Computed values

Crystal & Symmetry & Theory & Remark & Result \\
\hline
C34H26Co2N8O10 & P-1 & r²SCAN+rVV10 & - & E_above_hull 210 meV/atom; cohesive energy per atom 5.26 eV atom⁻¹; mass density 1.65 g/cc \\
dysprosium copper antimonide Dy3Cu3Sb4 & I-43d, No. 220 & r2SCAN meta-GGA & 4f levels left out & E_above_hull 0.0 meV/atom; mass density 8.92 g/cc; formation enthalpy with spin-orbit coupling -0.837 eV atom⁻¹ \\
strontium chromium nitride Sr3CrN4 & Pnma, No. 62 & r2SCAN meta-GGA & - & E_above_hull 38 meV/atom; cohesive energy per atom 4.55 eV atom⁻¹; mass density 4.92 g/cc \\
K2MnBr4Cl2 & C2/m & r²SCAN+U+rVV10 & - & E_above_hull 60 meV/atom; mass density 3.50 g/cc \\
sodium barium neptunium fluoride Na2BaNpF8 & I-4m2, No. 119 & r²SCAN+U & - & E_above_hull 24 meV/atom; mass density 5.11 g/cc \\
aramayoite (Ag3BiSb2S6) & - & r2SCAN meta-GGA & - & E_above_hull 7 meV/atom; cohesive energy per atom 3.09 eV atom⁻¹; mass density 5.75 g/cc; formation enthalpy with spin-orbit coupling -0.248 eV atom⁻¹ \\
Cs4CeSm3S8 & R-3m & r²SCAN+rVV10 & - & E_above_hull 4 meV/atom; mass density 4.72 g/cc; total magnetization excluding the 4f moments of samarium 1 μB per formula unit \\
ZnNpF6·3H2O & C2/c & r2SCAN meta-GGA & - & E_above_hull 0.0 meV/atom; cohesive energy per atom 4.18 eV atom⁻¹; mass density 4.72 g/cc; formation enthalpy with spin-orbit coupling -2.201 eV atom⁻¹ \\
C13H9ClN2O2 & P21 & r²SCAN+rVV10 & - & E_above_hull 337 meV/atom; cohesive energy per atom 5.19 eV atom⁻¹; mass density 1.63 g/cc \\
strontium lanthanum tantalum oxide Sr2LaTaO6 & C2/m, No. 12 & r2SCAN meta-GGA & - & E_above_hull 22 meV/atom; cohesive energy per atom 6.61 eV atom⁻¹; mass density 6.46 g/cc; formation enthalpy with spin-orbit coupling -3.355 eV atom⁻¹ \\
NaOH·4H2O & P212121 & r²SCAN+rVV10 & - & E_above_hull 3 meV/atom; cohesive energy per atom 3.59 eV atom⁻¹; mass density 1.55 g/cc \\
AlTe (aluminium monotelluride) & C2/m, No. 12 & r²SCAN+rVV10 & - & E_above_hull 66 meV/atom; cohesive energy per atom 3.50 eV atom⁻¹; mass density 3.81 g/cc; formation enthalpy with spin-orbit coupling -0.366 eV atom⁻¹ \\